Computed values

At the r2SCAN level, YAg3Sc2S6 in C2/m, No. 12 shows a unit-cell volume (24 atoms) of 518.4 Å³.

According to r2SCAN, HfScAg8 in P4/m has a unit-cell volume (10 atoms) of 176.8 Å³.